Computed values

Crystal  Functional  Remark  Result
amorphous Ge₂₂Sb₃₁Se₄₇ (at.%)  r²SCAN+rVV10  a learned potential made the glass  Born effective charge averaged over Ge atoms 2.17 e; Born effective charge averaged over Sb atoms 1.63 e; Born effective charge averaged over Se atoms -2.02 e
amorphous (Al₂O₃)₀.₃₂₁(SiO₂)₀.₅₀₇(Y₂O₃)₀.₁₇₂  r²SCAN+rVV10  a learned potential made the glass  Born effective charge averaged over Al atoms 2.75 e; Born effective charge averaged over O atoms -1.86 e; Born effective charge averaged over Si atoms 3.20 e; Born effective charge averaged over Y atoms 3.61 e